Calculations on ZrV2O6 (Cm) with r²SCAN+U yield a stiffness coefficient c<sub>46</sub> of 6.4 GPa.
With r²SCAN, we obtain for MnCo<sub>3</sub>Si<sub>4</sub> (R3) a stiffness coefficient c<sub>15</sub> of 1.7 GPa.
With r²SCAN, we obtain for Mg4Rh2In5 (P2/m) a stiffness coefficient c<sub>44</sub> of 22.3 GPa, a stiffness coefficient c<sub>55</sub> of 18.9 GPa, a stiffness coefficient c<sub>66</sub> of 16.3 GPa, a stiffness coefficient c<sub>15</sub> of -11.2 GPa, a stiffness coefficient c<sub>25</sub> of 11.3 GPa and a stiffness coefficient c<sub>35</sub> of -3.1 GPa.
Calculations on Mg<sub>2</sub>FeSbO<sub>6</sub> (P2<sub>1</sub>/m) with r²SCAN+U yield a stiffness coefficient c<sub>11</sub> of 283 GPa, a stiffness coefficient c<sub>12</sub> of 104 GPa, a stiffness coefficient c<sub>13</sub> of 114 GPa, a stiffness coefficient c<sub>22</sub> of 314 GPa, a stiffness coefficient c<sub>23</sub> of 114 GPa and a stiffness coefficient c<sub>33</sub> of 358 GPa.